Calculated properties

Q: What does MACE-MPA-0+D3(BJ) (machine-learned potential) give for CS₂ (Pa-3, #205)?
A: The cell volume V (Z = 4) is 329.6 Å³.

Task: estimate the GGA-PBEsol result for Sc₅O₇ (scandium oxide) (C2/m, #12).
Answer: cell volume V (24 atoms) 258.0 Å³ and volume per atom 10.75 Å³

Q: What does MACE-MPA-0 (machine-learned potential) give for intermetallic CuAl₅ (P-3m1, #164)?
A: The cell volume V (Z = 1) is 93.59 Å³.

Q: What does PBE+D3 give for InAuO (indium gold oxide) (Cmme, #67)?
A: The cell volume V is 253.8 Å³ and the number of formula units Z is 4.

Task: estimate the r²SCAN result for NiAuB (nickel gold boride) (Cmcm, #63).
Answer: cell volume V 1735 Å³ and number of atoms in the cell 156

Task: estimate the r2SCAN+rVV10 result for Sr2N (R-3m).
Answer: cell volume V (hexagonal axes, 9 atoms) 263.8 Å³

Task: estimate the LDA result for CuInGaTe₄ (copper indium gallium telluride) (P222, #16).
Answer: cell volume V (Z = 1) 207.2 Å³

Task: estimate the GGA-PBEsol result for GeHfO₈Si₂ (P3m1, #156).
Answer: cell volume V (Z = 1) 246.6 Å³ and volume per atom 20.55 Å³

Task: estimate the HSE result for AgScV₂Te₄ (silver scandium vanadium telluride) (P2₁/m, #11).
Answer: cell volume V (Z = 2) 413.1 Å³

Task: estimate the PET-MAD-S 1.6 (machine-learned potential) result for At₂Mg (I-42d, #122) (remark: doubtful: it relaxed to a cell whose proportions differ from the given one's by over 8%).
Answer: cell volume V (12 atoms) 526.9 Å³ and volume per atom 43.91 Å³

Q: What does r²SCAN give for Al₅AsBi₂P₂ (C2, #5)?
A: The cell volume V (Z = 2) is 500.3 Å³.

Task: estimate the r2SCAN+rVV10 result for AuCs₄Cu₃Se₂Te₁₄ (P1, #1).
Answer: cell volume V 823.9 Å³ and number of formula units Z 1

Q: What does BEEF-vdW give for Na6Nb3SbO4(PO4)6 (P1)?
A: The cell volume V (Z = 1) is 585.2 Å³ and the volume per atom is 13.30 Å³.

Q: What does HISS+SOC give for intermetallic LaZn₃Ga (I4mm, #107)?
A: The cell volume V (Z = 2) is 197.3 Å³ and the volume per atom is 19.73 Å³.

Task: estimate the r²SCAN result for GeMnO₆Sr₂ (Fm-3m, #225).
Answer: cell volume V 439.6 Å³, number of formula units Z 4 and volume per atom 10.99 Å³

Task: estimate the MACE-MPA-0 (machine-learned potential) result for BaRhAu2 (R-3m).
Answer: cell volume V (hexagonal axes) 309.1 Å³ and number of atoms in the cell 12

Q: What does r2SCAN+rVV10 give for In2S3 (Ia-3)?
A: The cell volume V is 1827 Å³ and the number of atoms in the cell is 80.

Q: What does r²SCAN give for Hf24Ti7OsO64 (Cm)?
A: The cell volume V (Z = 2) is 2104 Å³.

Task: estimate the GGA-PBEsol result for CHf₅P₄ (R-3m, #166).
Answer: cell volume V (hexagonal axes) 489.5 Å³ and number of formula units Z 3

Task: estimate the r²SCAN result for Ba₂CuO₄ (barium copper oxide) (I4/mmm, #139).
Answer: cell volume V 207.5 Å³, number of atoms in the cell 14 and volume per atom 14.82 Å³

Q: What does GGA-PBEsol give for Ba₂Se₂Te (I4/mmm, #139)?
A: The cell volume V (Z = 2) is 333.5 Å³.

Task: estimate the r²SCAN result for Rb₂IrBr₅ (rubidium iridium bromide) (P4/mmm, #123).
Answer: cell volume V 279.2 Å³ and number of atoms in the cell 8

Task: estimate the MACE-MPA-0 (machine-learned potential) result for BaPdGa3 (I4mm).
Answer: cell volume V 226.8 Å³ and number of atoms in the cell 10

Q: What does r²SCAN give for In2AlGaS4 (P1)?
A: The cell volume V is 192.1 Å³, the number of formula units Z is 1 and the volume per atom is 24.02 Å³.

Q: What does r²SCAN give for CaRe2O8 (P-3m1)?
A: The cell volume V (11 atoms) is 205.3 Å³.

Task: estimate the B3LYP result for Heusler Ni₂SnV (Fm-3m, #225).
Answer: cell volume V (16 atoms) 229.6 Å³

Q: What does BLYP give for Hg₃STe₄Zn₂ (Cm, #8)?
A: The cell volume V is 684.4 Å³ and the number of formula units Z is 2.

Task: estimate the PET-OMat-S (machine-learned potential) result for Ba3MoO6 (C2/m).
Answer: cell volume V 350.0 Å³ and number of atoms in the cell 20

Task: estimate the r²SCAN result for NbRuIr2 (P4/mmm).
Answer: cell volume V 58.80 Å³ and number of atoms in the cell 4

Task: estimate the GGA-PBE result for B₇F₃O₉ (C2, #5).
Answer: cell volume V 1050 Å³ and number of formula units Z 2

Q: What does r²SCAN give for AlAs₃Ga₃N (Pmm2, #25)?
A: The cell volume V is 152.7 Å³ and the number of formula units Z is 1.

Q: What does GGA-PBE give for Pd2Ni5Au3B2 (F-43m)?
A: The cell volume V is 1217 Å³ and the number of formula units Z is 8.